Within r2SCAN, ZnMn2O4 in I4_1/amd, no. 141 is found to have a total magnetic moment per formula unit of 0.00 μB.

Within r2SCAN, FeNi2Pt in P4/mmm, no. 123 is found to have a total magnetic moment per formula unit of 5.33 μB.

Within r2SCAN+D4, Li2AgBi in Pnma is found to have a total magnetic moment per formula unit of 0.00 μB.

Mg4Fe8(SO4)7(SeO4)F8 in P1, no. 1 was studied in r2SCAN+U, where its total magnetic moment per formula unit equals 0.00 μB.

Within HSE06, MgP2O6 in C222, no. 21 is found to have a total magnetic moment per formula unit of 0.00 μB.

MnSc2O in R3m, no. 160 was studied in HSE06 (remark: another spin order may be lower), where its total magnetic moment per formula unit equals 2.41 μB.

SiTe3 in Pnma, no. 62 was studied in r2SCAN+rVV10, where its total magnetic moment per formula unit equals 0.00 μB.

CaGeO3 wollastonite in P-1, no. 2 was studied in r2SCAN, where its total magnetic moment per formula unit equals 0.00 μB.

CoAl in R-3m, no. 166 was studied in r2SCAN (remark: another spin order may be lower), where its total magnetic moment per formula unit equals 1.34 μB.

Ba2Mn3As4 in Cmmm was studied in r2SCAN, where its total magnetic moment per formula unit equals 0.00 μB.

NaNi2O4 in C2/m, no. 12 was studied in r2SCAN (remark: the magnetic order is undecided), where its total magnetic moment per formula unit equals 0.00 μB.

Within r2SCAN, HfMoV2O8 in P2, no. 3 (remark: another spin order may be lower) is found to have a total magnetic moment per formula unit of 4.00 μB.

BaNi2As4 in Fddd, no. 70 was studied in PBE, where its total magnetic moment per formula unit equals 0.00 μB.

CaRh3O4 in Pm-3n, no. 223 was studied in r2SCAN, where its total magnetic moment per formula unit equals 1.10 μB.

Co3Ni in C2/m, no. 12 was studied in PBEsol, where its total magnetic moment per formula unit equals 5.42 μB.

Within r2SCAN, La3Ge in Pnma, no. 62 is found to have a total magnetic moment per formula unit of 1.02 μB.

Within PBE, ScNbRh2 in Fm-3m is found to have a total magnetic moment per formula unit of 0.00 μB.

Cu3Au3Si in R-3m, no. 166 was studied in r2SCAN, where its total magnetic moment per formula unit equals 0.00 μB.

In6Ga17IrO36 in P1, no. 1 was studied in HSE06, where its total magnetic moment per formula unit equals 0.00 μB.

Within PBEsol, BaTiMnAs2O in Pmmm, no. 47 (remark: another spin order may be lower) is found to have a total magnetic moment per formula unit of 2.86 μB.

MgBeCl4 in I-4, no. 82 was studied in PBE, where its total magnetic moment per formula unit equals 0.00 μB.

Within r2SCAN, NiIr2S4 in Fd-3m is found to have a total magnetic moment per formula unit of 0.00 μB.

Within r2SCAN+rVV10, Cs2GeSe3 in C2/m, no. 12 is found to have a total magnetic moment per formula unit of 0.00 μB.

CsMnPO4 in P-3, no. 147 was studied in r2SCAN, where its total magnetic moment per formula unit equals 0.00 μB.

LuMg2AuO4 in P-3m1, no. 164 was studied in HSEsol, where its total magnetic moment per formula unit equals 0.00 μB.

Within r2SCAN, BaCu9Si4 in I4/mcm is found to have a total magnetic moment per formula unit of 0.00 μB.

Within r2SCAN, ZrCuAl in Imma, no. 74 (remark: doubtful) is found to have a total magnetic moment per formula unit of 1.03 μB.

Within r2SCAN, NbW2Co4 in I4mm (remark: another spin order may be lower) is found to have a total magnetic moment per formula unit of 6.71 μB.

Within r2SCAN, Pt5Al2O4 in P3m1, no. 156 is found to have a total magnetic moment per formula unit of 0.00 μB.

half-Heusler LiAuSb was studied in PBEsol, where its total magnetic moment per formula unit equals 0.00 μB.

C15 YFe2 in Fd-3m, no. 227 was studied in B3LYP, where its total magnetic moment per formula unit equals 0.15 μB.

Within r2SCAN, Cu4Mg2V6O21 in P1, no. 1 is found to have a total magnetic moment per formula unit of 2.00 μB.